Computed values

At the HSE06+D3(BJ) level, Sb₂Se₂Te in R3m shows a cell volume V (hexagonal axes, Z = 3) of 401.9 Å³.

At the MACE-MPA-0 (machine-learned potential) level, GeHfNi in P4/nmm shows a volume of the unit cell (6 atoms) of 94.75 Å³.

According to PBE, K2CaVCl6 in P21/c has a volume of the unit cell (20 atoms) of 535.0 Å³.

At the r2SCAN level, Ba(OH)₂·H₂O in Pmc2₁ shows a volume of the conventional unit cell (Z = 2) of 170.2 Å³.

At the r²SCAN+D3(BJ) level, NbSn₂Te₈Ti in P3m1 shows a conventional cell volume of 358.9 Å³ and a number of formula units Z of 1.

At the r2SCAN level, Y3FeGa3Ge2 in P-62m shows a unit-cell volume of 174.9 Å³ and a number of atoms in the cell of 9.

At the PBE level, HfTiV2Si4 in Pm shows a unit cell volume of 117.3 Å³ and a number of atoms in the cell of 8.

At the r2SCAN level, Cu₃Sb₄Y₃ in I4̄3d shows a unit cell volume of 878.4 Å³ and a number of atoms in the cell of 40.